r2SCAN meta-GGA predicts that monoclinic Cd5B3O9F (space group Cm, #8) (remark: signs depend on the cell's orientation) has a r13^el of 0.39 pm/V, a r11^el of 0.55 pm/V, a r33^el of -0.04 pm/V, a r42^el of -0.56 pm/V, a r31^el of 0.30 pm/V and a r21^el of -0.74 pm/V.

r2SCAN and r2SCAN+rVV10 gives Cu2InAlTe4 (space group I-4) (remark: signs depend on the cell's orientation) a r63^el of -3.76 pm/V, a r41^el of -3.86 pm/V, a r13^el of 0.77 pm/V and a r51^el of 0.79 pm/V.

r2SCAN meta-GGA gives triclinic NbMgYBaO6 (space group P1, #1) (remark: signs depend on the cell's orientation) a r33^el of -0.18 pm/V, a r21^el of 0.76 pm/V, a r62^el of 0.74 pm/V, a r22^el of 0.44 pm/V, a r43^el of -0.41 pm/V and a r51^el of 0.29 pm/V.

r2SCAN and r2SCAN+rVV10 predicts that monoclinic Ga2Te2Se (space group Cc, #9) (remark: signs depend on the cell's orientation) has a r33^el of 6.20 pm/V, a r11^el of 2.73 pm/V, a r13^el of -2.35 pm/V, a r51^el of -2.13 pm/V, a r53^el of 1.76 pm/V and a r31^el of 1.66 pm/V.

r2SCAN meta-GGA gives orthorhombic Ti2Ba3O7 (space group Fmm2, #42) (remark: signs depend on the cell's orientation) a r33^el of -1.92 pm/V, a r51^el of -0.34 pm/V, a r13^el of -0.33 pm/V, a r23^el of -0.85 pm/V and a r42^el of -0.87 pm/V.

r2SCAN meta-GGA gives trigonal PtCaTeO6 (space group P312, #149) (remark: signs depend on the cell's orientation) a r22^el of -0.36 pm/V and a r41^el of 0.00 pm/V.

r2SCAN meta-GGA gives CaZr(AsO4)2 (space group I-4m2) (remark: signs depend on the cell's orientation) a r51^el of 0.83 pm/V and a r13^el of 0.98 pm/V.